## Fr$_{3}$PaSe$_{8}$ (space group I$\bar{4}$2m, No. 121)
r2SCAN+rVV10 results
distance to the convex hull: 0.0 meV per atom
density ρ: 5.76 g/cm^3
SOC-corrected formation energy: -1.116 eV per atom

## KLaF4 (space group Pnma)
r2SCAN results
distance to the convex hull: 0.0 meV per atom
atomization energy per atom: 5.41 eV per atom
density ρ: 4.45 g/cm^3

## InW$_{4}$Se$_{8}$ (space group F$\bar{4}$3m, No. 216)
r2SCAN results
distance to the convex hull: 100 meV per atom
atomization energy per atom: 4.69 eV per atom
density ρ: 8.83 g/cm^3
SOC-corrected formation energy: -0.484 eV per atom

## CsNa$_{2}$Bi (space group P$\bar{3}$m1, No. 164)
r2SCAN+rVV10 results
distance to the convex hull: 5 meV per atom
atomization energy per atom: 1.91 eV per atom
density ρ: 4.22 g/cm^3
SOC-corrected formation energy: -0.500 eV per atom

## C$_{15}$H$_{17}$NO (space group P2$_{1}$, No. 4)
r2SCAN+rVV10 results
distance to the convex hull: 217 meV per atom
atomization energy per atom: 4.83 eV per atom
density ρ: 1.27 g/cm^3

## KTlGeTe$_{2}$S (space group C2/m, No. 12)
r2SCAN+rVV10 results
distance to the convex hull: 24 meV per atom
atomization energy per atom: 3.17 eV per atom
density ρ: 5.08 g/cm^3
SOC-corrected formation energy: -0.575 eV per atom

## CaIn2S4 (space group Cccm)
r2SCAN results
distance to the convex hull: 41 meV per atom
atomization energy per atom: 3.88 eV per atom
density ρ: 3.86 g/cm^3
expt.: CaIn2S4 (spinel, Fd-3m): density = 4.198 g/cm³ (X-ray density)

## C$_{9}$H$_{12}$N$_{2}$O$_{4}$ (space group P2$_{1}$, No. 4)
r2SCAN+rVV10 results
distance to the convex hull: 333 meV per atom
atomization energy per atom: 4.62 eV per atom
density ρ: 1.52 g/cm^3

## ZnBe2F6 (space group C2/c)
r2SCAN results
distance to the convex hull: 18 meV per atom
atomization energy per atom: 4.77 eV per atom
density ρ: 3.29 g/cm^3

## TlSe-type TlInS2 (space group I4/mcm)
r2SCAN+rVV10 results
distance to the convex hull: 30 meV per atom
atomization energy per atom: 3.47 eV per atom
density ρ: 6.29 g/cm^3
SOC-corrected formation energy: -0.644 eV per atom

## PbN2Cl2 (space group C2/m)
r2SCAN+rVV10 results
distance to the convex hull: 66 meV per atom
atomization energy per atom: 3.89 eV per atom
density ρ: 3.62 g/cm^3
SOC-corrected formation energy: -0.767 eV per atom

## YAg$_{3}$Sc$_{2}$Se$_{6}$ (space group C2/m, No. 12)
r2SCAN results
distance to the convex hull: 42 meV per atom
atomization energy per atom: 4.29 eV per atom
density ρ: 5.94 g/cm^3